Calculated properties

At the r²SCAN level, Rb2K2IrO4 (C2/m) shows a hole mass along the b-axis of 6.6 m0.

According to r2SCAN+rVV10, Sb2OSe2 (C2/m) has a hole effective mass at 19° from the normal to the ab plane of 0.79 m0, a hole mass along the b-axis of 0.98 m0 and a m_h* (19° from a) of 4.8 m0.

According to r²SCAN, LiMnSc4S8 (Cm) has a m_h* (15° from a) of 0.89 m0, a hole mass along the b-axis of 2.2 m0 and a hole effective mass at 15° from the normal to the ab plane of 2.8 m0.

According to r2SCAN+U, Sc2V2O7 (C2/m) has a m_h* (33° from a) of 1.4 m0, a hole effective mass at 33° from the normal to the ab plane of 6.4 m0 and a hole mass along the b-axis of 7.6 m0.

At the r²SCAN level, Cs6PoO6 (R-3) shows a basal-plane hole effective mass of 7.2 m0 and a hole eff. mass (c direction) of 11 m0.

According to r2SCAN+U, Li2MnCl5 (Cm) has a hole effective mass at 7° from the normal to the ab plane of 2.3 m0, a m_h* (7° from a) of 10 m0 and a hole mass along the b-axis of 12 m0.

At the r²SCAN level, Li2(SH)(SeH) (Pm) shows a hole mass along the b-axis of 0.52 m0, a hole effective mass at 10° from the normal to the ab plane of 1.7 m0 and a m_h* (10° from a) of 2.3 m0.

At the r2SCAN+rVV10 level, C7H5ONS (P2_1) shows a hole effective mass along a of 3.0 m0, a m_h* (⊥ ab plane) of 9.8 m0 and a hole mass along the b-axis of 45 m0.

At the r²SCAN level, TaSbO4 (P-1) shows a hole mass along an axis tilted 8° from [101] of 0.93 m0, a hole effective mass at 7° from the normal to the ac plane of 3.2 m0 and a hole mass along an axis tilted 22° from [10−1] of 5.6 m0.

At the r2SCAN+rVV10 level, C15H9F3O2 (P2_1) shows a hole effective mass along a of 7.7 m0 and a hole mass along the b-axis of 30 m0.

At the r2SCAN+rVV10 level, C12H12Br2N4O3 (P21) shows a hole mass along the b-axis of 8.4 m0 and a hole effective mass along a of 23 m0.

According to r²SCAN, KCaPO4 (Pnma) has a hole mass along the b-axis of 2.0 m0, a hole eff. mass (c direction) of 4.4 m0 and a hole effective mass along a of 7.2 m0.

At the r²SCAN level, NaPbAlF6 (P-31c) shows a basal-plane hole effective mass of 1.8 m0 and a hole eff. mass (c direction) of 1.0 m0.

At the r²SCAN level, NaNbO3 (R3c) shows a basal-plane hole effective mass of 3.6 m0 and a hole eff. mass (c direction) of 3.6 m0.

At the r2SCAN+rVV10 level, GdScS2I2 (Pmm2) shows a hole effective mass along a of 0.35 m0, a hole eff. mass (c direction) of 1.2 m0 and a hole mass along the b-axis of 1.5 m0.

According to r²SCAN, KNb3O8 (Cmcm) has a hole effective mass along a of 3.2 m0 and a hole eff. mass (c direction) of 7.6 m0.